DFT results

Task: estimate the r²SCAN+U result for Ca2LaMoO6 in P21/c.
Answer: mean atoms-in-molecules (AIM) charge on Ca 1.59 e, mean atoms-in-molecules (AIM) charge on La 2.11 e, mean atoms-in-molecules (AIM) charge on Mo 2.67 e and mean atoms-in-molecules (AIM) charge on O -1.33 e

Q: What does r²SCAN give for WMo2Al8 in C2/m, no. 12?
A: The DOS at the Fermi level is 0.048 per eV per atom.

Q: What does r²SCAN with hybrid band edges give for a-P0.7Al0.3O2.2 on a gallium antimonide substrate (remark: a learned potential made the glass; this method failed its lab check)?
A: The conduction-edge offset (insulator relative to the semiconductor) is 4.07 eV and the valence-edge offset (hole barrier) is 4.557 eV.

Task: estimate the HSE06 result for the (11-20) surface of AuGaS2 in R-3m, no. 166 (thickness t = 7.2 Å).
Answer: VBM depth below vacuum 6.7 eV

Task: estimate the r²SCAN with HSE06 band edges result for Va_{Sb} in wurtzite-derived Mg2SbN3 in Cmc21, no. 36.
Answer: 300 K emission peak width (FWHM) for capture of a CBM electron by the +2 charge state 0.48 eV

Task: estimate the r²SCAN+rVV10 result for Mg4MnTe4S in I-4, no. 82.
Answer: linear pressure coefficient of E_g -41.4 meV/GPa, computed bandgap volume deformation potential α_V 1.79 eV, computed a_V (lowest direct gap) 1.75 eV, log-log slope of magnetic moment versus volume 0.04 and bulk modulus (K) 43.2 GPa

Q: What does r²SCAN give for Au2SiSb in R-3m, no. 166?
A: The average Bader volume per Au atom is 22.5 Å3, the average Bader volume per Si atom is 13.2 Å3 and the average Bader volume per Sb atom is 22.4 Å3.

Q: What does r²SCAN with HSE06 band edges give for H_{i} in BaP8 in P-1, no. 2 (optimal growth conditions for forming the defect)?
A: The defect formation energy at the valence band maximum (q = +1) is 0.45 eV and the defect formation energy at the valence band maximum (q = -1) is 2.45 eV.

Task: estimate the r²SCAN+rVV10 result for C10H18O6 in P21/c, no. 14.
Answer: C46 -2.2 GPa

Task: estimate the r²SCAN result for YMg2Ga2 in I4/mmm.
Answer: Y-site V_zz 2.98 ×10²¹ V/m², asymmetry parameter of the electric field gradient at Y 0.00, Mg-site V_zz -0.69 ×10²¹ V/m², asymmetry parameter of the electric field gradient at Mg 0.00, Mg NQCC (absolute value) 3.30 MHz and highest-frequency Mg NQR line 0.990 MHz

Q: What does r²SCAN give for KHg2 in Imma?
A: The Fermi-level density of states g(E_F) in the presence of SOC is 0.57 per eV per atom.

Task: estimate the HISS result for the (110) surface of wolframite-type MgMoO4 (thickness t = 3.6 Å).
Answer: VBM depth below vacuum 8.8 eV